TlCuPdCl6 (space group #5) / r2SCAN+rVV10 / electron mass (at 10° from [101]) 1.1 m_e / electron mass (along b) 4.2 m_e / electron mass (at 12° from [10−1]) 7.3 m_e
NaUIBr4 (space group #12) / HSE06 / sizes of the largest moments within atomic spheres (U) 1.94 μB
Ti5Cr7 (space group P-3m1) / r²SCAN / net magnetic moment 0.00 μB/atom
Ag2MgMnCl6 (space group #146) / r2SCAN+U shifted to the HSE06 gap / refractive index at long wavelengths 1.86 / electronic permittivity 3.44 / refractive index at 589 nm 1.89 / birefringence at long wavelengths 0.038 / birefringence at 589 nm 0.041 / Abbe number 38
Cs2NbNiS4 (space group #70) / r2SCAN+rVV10 shifted to the HSE06 gap / calculated onset above band gap 0.03 eV / onset of direct absorption at 10 per μm 3.66 eV / direct absorption at 589 nm 0.00 per μm / efficiency of an ideal solar cell 0.5 μm thick by direct absorption 6.5 %
Rb5GaCl6 (space group #12) / HSE06 / calculated band gap 5.24 eV
Ca3Te2Se (space group P-3m1) / r2SCAN+rVV10 / hole mass (in the ab plane) 0.49 m_e / hole mass (along c) 0.96 m_e
Al2RhSe5 (space group #11) / r2SCAN+rVV10 / density 4.75 g/cm³ / energy above competing phases 31 meV/atom / cohesive energy 4.14 eV/atom / states at Fermi level 0.09 per eV per atom
BaCa3Zn3 (space group #166) / r²SCAN / net magnetic moment 0.04 μB/atom
BaLaAlO4 (space group #19), at 300 kelvin / r²SCAN / lattice thermal conductivity 2.2 W/(m K) / isotopically pure lattice thermal conductivity 2.2 W/(m K) / lattice thermal conductivity in 100 nm grains 1.7 W/(m K) / lattice thermal diffusivity 1.0 mm²/s / isochoric heat capacity 2.20 MJ/(m³ K) / heat capacity weighted anharmonic linewidth percent of frequency 2.7
La2RuGe3 (space group #69) / r²SCAN / volume 23.0 Å³/atom
RhPtGe4 (space group #15) / r²SCAN / interband ε2 (3 eV) 18 / interband ε2 (5 eV) 11
Sr5Sn2P6 (space group #55) / r2SCAN's bands fitted to HSE06's (with spin-orbit coupling) / band gap of the bands used, in HSE06 with spin-orbit coupling 1.02 eV
Li2Al2SeTe3 (space group #5) / GGA-PBEsol / static dielectric constant 8.3
CaNbO3 (space group Pnma) / r2SCAN with the coupling to phonons / Sommerfeld coefficient γ in r2SCAN, with any correction for spin-orbit coupling 5.08 mJ/(mol K²)
Sc2AgSn (space group #123) / r²SCAN / field gradient Vzz (Sn) -10.3 ×10²¹ V/m² / field gradient's asymmetry (Sn) 0.00